DFT results

- Mg1 Pd5 S1 (space group P4/mmm): r2SCAN Pd–S nearest-neighbor distance 2.45 Å, Mg–Pd nearest-neighbor distance 2.79 Å
- Ni2 Sb2 Ta1 (space group Pnma): r2SCAN+rVV10 Ni–Ni nearest-neighbor distance 2.45 Å, Ni–Sb nearest-neighbor distance 2.59 Å, Ta–Ni nearest-neighbor distance 2.59 Å
- Ce1 La2 Rb3 S6 (space group C2/m): r2SCAN+rVV10 Ce–S nearest-neighbor distance 2.88 Å, La–S nearest-neighbor distance 2.91 Å, Rb–S nearest-neighbor distance 3.35 Å
- BaB2O3(OH)2 (space group P2/c): r2SCAN H–O nearest-neighbor distance 0.97 Å, B–O nearest-neighbor distance 1.44 Å, Ba–O nearest-neighbor distance 2.73 Å
- As1 Ga1 Se5 Sr2 (space group Cmc21): r2SCAN+rVV10 Ga–Se nearest-neighbor distance 2.37 Å, As–Se nearest-neighbor distance 2.44 Å, Sr–Se nearest-neighbor distance 3.08 Å
- Au8 Mn1 Zn2 (space group C2/m): r2SCAN Au–Zn nearest-neighbor distance 2.68 Å, Mn–Au nearest-neighbor distance 2.78 Å
- C10H9N3OS (space group P-1): r2SCAN+rVV10 H–N nearest-neighbor distance 1.02 Å, C–H nearest-neighbor distance 1.07 Å, C–O nearest-neighbor distance 1.25 Å, C–N nearest-neighbor distance 1.33 Å, C–C nearest-neighbor distance 1.37 Å, N–N nearest-neighbor distance 1.38 Å
- Co2 In2 La7 (space group Cmmm): r2SCAN La–Co nearest-neighbor distance 2.71 Å, In–In nearest-neighbor distance 2.80 Å
- F3 Mn1 Na1 (space group R3c): r2SCAN+U Mn–F nearest-neighbor distance 2.09 Å, Na–F nearest-neighbor distance 2.25 Å
- C4H8O2S2 (space group P21/c): r2SCAN+rVV10 C–H nearest-neighbor distance 1.09 Å, O–S nearest-neighbor distance 1.51 Å
- ordered ZnI1.5Br0.5 (space group Pmm2): r2SCAN+rVV10 Zn–Br nearest-neighbor distance 2.46 Å, Zn–I nearest-neighbor distance 2.60 Å
- N2 Sm1 Tb1 (space group R-3m): r2SCAN Tb–N nearest-neighbor distance 2.48 Å, Sm–N nearest-neighbor distance 2.51 Å